Computed values

## SmAu4Al6 in I4/mmm
r2SCAN results
formation energy: -0.62 eV per atom

## Y5ZrRh6 in Immm
r2SCAN results
formation energy: -0.86 eV per atom